Formula & Symmetry & Functional & Result & expt. \\
\hline
α-cristobalite germania (GeO2) & P4$_1$2$_1$2, #92 & GGA-PBEsol & lowest ω$_{opt}$(Γ) (< 0 if imaginary) 71.29 1/cm; Cp (300 K) 53.73 J/(mol K); entropy at 298.15 K 60.69 J/(mol K) & GeO2 (phase not stated): heat capacity 52.1 J/(mol K) (298 K), standard entropy 55.3 J/(mol K) (298 K) \\
Be5Co & F-43m & GGA-PBEsol & lowest ω$_{opt}$(Γ) (< 0 if imaginary) 294.1 1/cm; linear CTE α$_{avg}$ (300 K) 10.78 ×10⁻⁶ K⁻¹; Grüneisen constant γ at 300 K 1.401; Cp (300 K) 103.50 J/(mol K); entropy at 298.15 K 76.80 J/(mol K) & - \\
NaInS$_2$ & R-3m, #166 & GGA-PBEsol & lowest ω$_{opt}$(Γ) (< 0 if imaginary) 121.0 1/cm; linear CTE α$_{avg}$ (300 K) 18.06 ×10⁻⁶ K⁻¹; CTE perpendicular to c at 300 K 14.60 ×10⁻⁶ K⁻¹; linear thermal expansion coefficient parallel to the c axis at 300 K 24.97 ×10⁻⁶ K⁻¹; Grüneisen constant γ at 300 K 1.450; Cp (300 K) 95.60 J/(mol K) & - \\
ScB2C2 & P4/mbm & GGA-PBEsol & lowest ω$_{opt}$(Γ) (< 0 if imaginary) 185.6 1/cm; linear CTE α$_{avg}$ (300 K) 6.476 ×10⁻⁶ K⁻¹; Grüneisen constant γ at 300 K 1.210; Cp (300 K) 71.45 J/(mol K); entropy at 298.15 K 57.60 J/(mol K) & - \\
osmium diselenide (OsSe2) & Pa-3, #205 & GGA-PBEsol & lowest ω$_{opt}$(Γ) (< 0 if imaginary) 120.8 1/cm; linear CTE α$_{avg}$ (300 K) 6.202 ×10⁻⁶ K⁻¹; Grüneisen constant γ at 300 K 1.548; Cp (300 K) 69.69 J/(mol K); entropy at 298.15 K 84.48 J/(mol K) & - \\
2H-copper gallium oxide (CuGaO2) & - & GGA-PBEsol & lowest ω$_{opt}$(Γ) (< 0 if imaginary) 54.30 1/cm; linear CTE α$_{avg}$ (300 K) 6.747 ×10⁻⁶ K⁻¹; CTE perpendicular to c at 300 K 9.217 ×10⁻⁶ K⁻¹; linear thermal expansion coefficient parallel to the c axis at 300 K 1.805 ×10⁻⁶ K⁻¹; Grüneisen constant γ at 300 K 1.082; Cp (300 K) 78.20 J/(mol K) & - \\
L21 YAu$_2$In & - & GGA-PBEsol & lowest ω$_{opt}$(Γ) (< 0 if imaginary) 69.35 1/cm; linear CTE α$_{avg}$ (300 K) 15.29 ×10⁻⁶ K⁻¹; Grüneisen constant γ at 300 K 2.425; Cp (300 K) 102.16 J/(mol K); entropy at 298.15 K 196.92 J/(mol K) & - \\
wurtzite GaP & P63mc & PET-OMAD-S (machine-learned potential) & lowest ω$_{opt}$(Γ) (< 0 if imaginary) 69.22 1/cm; linear CTE α$_{avg}$ (300 K) 6.151 ×10⁻⁶ K⁻¹; CTE perpendicular to c at 300 K 6.317 ×10⁻⁶ K⁻¹; linear thermal expansion coefficient parallel to the c axis at 300 K 5.821 ×10⁻⁶ K⁻¹; Grüneisen constant γ at 300 K 0.789; Cp (300 K) 44.14 J/(mol K) & GaP (F-43m): Grüneisen parameter 0.76 (high-temperature value, thermal expansion); GaP (cubic, F-43m): linear thermal expansion coefficient 5.3 10⁻⁶/K, heat capacity 43.8 J/(mol K); GaP (zincblende, F-43m): linear thermal expansion coefficient 5.3 10⁻⁶/K (300 K) \\